Calculated properties

| Formula | Space group | Method | Result |
|---|---|---|---|
| AgCuF4 | I4/mcm | r2SCAN+U | average Ag Bader charge 1.25 e; average Cu Bader charge 1.44 e; average F Bader charge -0.67 e |
| Y2Ru2Zn2C | C2/m | DFT-r2SCAN | average Y Bader charge 1.73 e; average Ru Bader charge -0.48 e; average Zn Bader charge -0.62 e; average C Bader charge -1.26 e |
| Zr4Rh | Cc | DFT-r2SCAN | average Zr Bader charge 0.54 e; average Rh Bader charge -2.17 e |
| Ba2Pd6GeBi | C2/m | DFT-r2SCAN | average Ba Bader charge 1.35 e; average Pd Bader charge -0.47 e; average Ge Bader charge 0.23 e; average Bi Bader charge -0.12 e |